First-principles data

[r²SCAN+rVV10] C10H8CuN10 (space group P21/c): energy above hull (E_hull) = 262 meV per atom, cohesive energy = 5.00 eV atom⁻¹, ρ_calc = 1.74 g/cm³
[r2SCAN meta-GGA] Ce2S6Ta (space group P21/c, no. 14): m(Ce) = 0.58 Bohr magnetons
[r2SCAN meta-GGA] titanium disilicide contact on silicon (100), with segregated Au: interfacial energy σ = 1.35 J/m²
[r²SCAN+rVV10] Br13Cu4Rb3Tm2 (space group Pn-3, no. 201): average electron effective mass = 0.42 m_0
[r2SCAN meta-GGA] Co2RhTe6 (space group C2/m, no. 12): worst-axis ρ_0λ = 172 ×10⁻¹⁶ Ω m²
[PBE0] Ba2MgTe2F2 (space group P-4m2): computed E_g = 3.85 eV
[r²SCAN with HSE06 band edges] cubic SrTiO3 (space group Pm-3m), Mo on Sr's site (remark: further charges may be stable; The perfect crystal gains by a distortion that a defect or a carrier set off in another calculation, so it is probably unstable at 0 K, and these numbers are for the undistorted form): emission bandwidth at room temperature for hole capture by a center of charge +3 = 0.60 eV
[HSE06 hybrid DFT] IrTe6Br3 (space group R-3c), O on Br's site (remark: further charges may be stable): (0/−) acceptor level above the valence band = 0.45 eV, (0/−) acceptor level below the conduction band = 1.22 eV
[r2SCAN meta-GGA] hcp Re (space group P63/mmc), neutral Re vacancy, Re-rich: unrelaxed formation energy E_f = 3.65 eV, total magnetic moment change ΔM = 0.0 Bohr magnetons
[r2SCAN meta-GGA] Mg3Ru2Y2 (space group C2/m, no. 12): CIE L* = 80, redness (a*) = 2, CIELAB b* = -1, colour coordinate C* (CIELAB) = 2
[r²SCAN+rVV10] tetragonal tantalum dioxide (100)/orthorhombic barium zinc oxysulfide (010) interface (remark: this method failed a lab check: work of separation): ideal work of separation = 1.01 J/m²
[r²SCAN+U shifted to the HSE06 gap] Mg14NiO16Zn (space group P4/mmm, no. 123): refractive index for 589 nm light polarised normal to the c axis = 1.73, n_c(589 nm) = 1.74
[r2SCAN meta-GGA] amorphous Ge28Se72 (remark: a learned potential made the glass): static relative permittivity = 8.101
[r2SCAN meta-GGA] PdPt3W2 (space group Pmm2, no. 25): worst-axis ρ_0λ = 23.2 ×10⁻¹⁶ Ω m²
[r2SCAN meta-GGA] Al4RuTi (space group Amm2, no. 38): dimensionless electron–phonon coupling λ_el-ph = 0.274, 300 K electron mean free path = 8.202 nm
[r2SCAN meta-GGA] Na6O5Pb (space group I4mm, no. 107), evaluated at temperature T = 300 K: frequency below which phonons contribute 50% of κ_L in 100 nm grains = 66 cm^-1, frequency below which phonons contribute 90% of κ_L in 100 nm grains = 212 cm^-1